Calculated properties

Ca2BiScO6 in P2_1/c, #14
functional: r2SCAN
mean on site force constant (Ca): 120 N/m
mean on site force constant (Bi): 497 N/m
mean on site force constant (Sc): 238 N/m
mean on site force constant (O): 166 N/m

ZnGaAlO4 in Imma, #74, CB electrons
functional: HSE06 + spin-orbit coupling
highest power factor over relaxation time (300 K): 2.4 ×10¹⁰ W/(m K² s)
highest power factor over relaxation time (600 K): 6.5 ×10¹⁰ W/(m K² s)
highest power factor over relaxation time (900 K): 12 ×10¹⁰ W/(m K² s)